Boltzmann equation in PET-MAD, on a structure that the potential relaxed and DFT didn't run on Bi8Te3 (R-3m, #166), temperature: 300 finished: average phonon broadening relative to mode frequency at 300 K from the BTE with a machine-learning force field = 2.33 %, coherence (tunnelling) conductivity normalised to total κL at 300 K (BTE, MLIP force constants) = 10.05 %, relative contribution of four-phonon processes to the scattering of heat-carrying modes at 300 K, from the Boltzmann transport equation with a machine-learned potential = 23.2 %, mean free path above which phonons carry half of the heat at 300 K (Boltzmann transport, machine-learned potential) = 13.7 nm
Boltzmann equation in PET-MAD, on a structure that the potential relaxed and DFT didn't run on LiCl (Fm-3m), temperature: 300 finished: average phonon broadening relative to mode frequency at 300 K from the BTE with a machine-learning force field = 18.50 %